When H_i in PbTiO3 in C2/c is calculated with r²SCAN with HSE06 band edges, the transition level (+1/-1) above E_v is 3.02 eV and the transition level (+1/-1) below E_c is 0.83 eV. We ran DD-RSH-CAM on Si_Ga in luzonite-type InGa3P4 and found that its donor level (+1/0) above E_v is 2.13 eV and its donor level (+1/0) below E_c is 0.02 eV. When N_O in glassy O60Ga40 (averaged over sites) is calculated with HSE06 (remark: this method failed its lab check; a learned potential made the glass), the donor level (+1/0) above E_v is 1.84 eV, the donor level (+1/0) below E_c is 1.90 eV, the acceptor level (0/-1) above E_v is 1.91 eV, the acceptor level (0/-1) below E_c is 1.84 eV, the transition level (+1/-1) above E_v is 1.88 eV and the transition level (+1/-1) below E_c is 1.87 eV. When Sb on Sn's site in La3CuSnSe7 in P63 is calculated with HSE06, the donor level (+1/0) above E_v is 1.23 eV, the donor level (+1/0) below E_c is 0.95 eV, the acceptor level (0/-1) above E_v is 1.37 eV and the acceptor level (0/-1) below E_c is 0.81 eV. When Li_Cd in Ba3CdTa2O9 in P-3m1 is calculated with DD-RSH-CAM, the transition level (+1/-1) above E_v is 1.84 eV and the transition level (+1/-1) below E_c is 4.45 eV. When Te on Zn's site in CdZnTe2 in Cm (site 2a at 0.49 0 0.49) is calculated with HSE06, the double donor level (+2/+1) above E_v is 0.15 eV, the double donor level (+2/+1) below E_c is 1.68 eV, the donor level (+1/0) above E_v is 0.44 eV, the donor level (+1/0) below E_c is 1.40 eV, the acceptor level (0/-1) above E_v is 1.29 eV and the acceptor level (0/-1) below E_c is 0.54 eV. We ran HSE06 on Sr_i in Sr2In2O5 in C2/m (remark: further charges may be stable) and found that its double donor level (+2/+1) above E_v is 2.94 eV, its double donor level (+2/+1) below E_c is 0.09 eV, its donor level (+1/0) above E_v is 3.01 eV and its donor level (+1/0) below E_c is 0.02 eV. When V_Te in CdZn3Te4 in P-43m is calculated with HSE06, the transition level (+2/0) above E_v is 0.91 eV, the transition level (+2/0) below E_c is 1.13 eV, the transition level (0/-2) above E_v is 1.70 eV and the transition level (0/-2) below E_c is 0.34 eV.